Calculated properties

At the DFT (r2SCAN) level, Pd₄MoNb (Pmmm) shows a quadrupole coupling size (Mo) of 0.776 MHz and a highest NQR line (Mo) of 0.230 MHz.
At the r2SCAN+D3(BJ) level, an isolated sheet of SiSTe (P2₁/c) (2 monolayers) shows a surface ionization energy of 5.81 eV.